First-principles data

Task: estimate the r2SCAN+rVV10 result for rhombohedral Ba-Ca-Cu-Al compound BaCaCuAl [R3m].
Answer: hyperbolic window width 0.00 eV and average interband contribution to Im(ε) in the 800–2500 nm range 34

Q: What does r²SCAN give for rhombohedral Ni-Cu compound NiCu4 [R-3m]?
A: The hyperbolic window width is 0.00 eV and the average interband contribution to Im(ε) in the 800–2500 nm range is 28.

Task: estimate the r²SCAN result for orthorhombic Zr-Pd-Ga compound Zr2Pd3Ga4 [Cmce].
Answer: hyperbolic window width 0.00 eV and average interband contribution to Im(ε) in the 800–2500 nm range 45

Task: estimate the r²SCAN result for tetragonal Ta-Nb-Pt compound TaNb5Pt2 [P-4m2].
Answer: hyperbolic window width 0.00 eV and average interband contribution to Im(ε) in the 800–2500 nm range 67

Q: What does r²SCAN give for orthorhombic Pr4C2Cl5 [Immm]?
A: The hyperbolic window width is 0.86 eV and the average interband contribution to Im(ε) in the 800–2500 nm range is 1.6.

Task: estimate the r²SCAN result for tetragonal Zr-Pd-In compound Zr8Pd3In [P4/mmm].
Answer: hyperbolic window width 0.00 eV and average interband contribution to Im(ε) in the 800–2500 nm range 37

Q: What does r²SCAN give for monoclinic Mg-Cu compound Mg5Cu [C2/m]?
A: The hyperbolic window width is 0.00 eV and the average interband contribution to Im(ε) in the 800–2500 nm range is 58.

Q: What does r²SCAN give for hexagonal Sc-Al compound Sc2Al [P6_3/mmc]?
A: The hyperbolic window width is 0.00 eV and the average interband contribution to Im(ε) in the 800–2500 nm range is 28.

Q: What does r²SCAN give for orthorhombic Y-Pt-Ag compound Y5PtAg2 [Pbam]?
A: The hyperbolic window width is 0.00 eV and the average interband contribution to Im(ε) in the 800–2500 nm range is 37.

Q: What does r²SCAN give for tetragonal Mg-Cu-Ga compound Mg3CuGa12 [P4/mmm]?
A: The hyperbolic window width is 0.00 eV and the average interband contribution to Im(ε) in the 800–2500 nm range is 106.

Task: estimate the r²SCAN result for tetragonal Y-Pd-Pt compound Y5Pd4Pt [P4/mmm].
Answer: hyperbolic window width 0.00 eV and average interband contribution to Im(ε) in the 800–2500 nm range 6.2

Task: estimate the r²SCAN result for rhombohedral Mg-Pd-Ag compound Mg4Pd2Ag [R-3m].
Answer: hyperbolic window width 0.00 eV and average interband contribution to Im(ε) in the 800–2500 nm range 43

Task: estimate the r²SCAN result for tetragonal strontium rhodium copper arsenide (SrRhCuAs2) [I-4m2].
Answer: hyperbolic window width 0.00 eV and average interband contribution to Im(ε) in the 800–2500 nm range 30

Task: estimate the r2SCAN+rVV10 result for tetragonal indium tin selenide (InSn2Se4) [I-42d].
Answer: hyperbolic window width 0.00 eV and average interband contribution to Im(ε) in the 800–2500 nm range 2.8

Task: estimate the r²SCAN result for Sr2Pd4InSb3 [P-4m2].
Answer: hyperbolic window width 0.00 eV and average interband contribution to Im(ε) in the 800–2500 nm range 25

Task: estimate the r²SCAN result for Ti2CBi [R-3m].
Answer: hyperbolic window width 0.00 eV and average interband contribution to Im(ε) in the 800–2500 nm range 33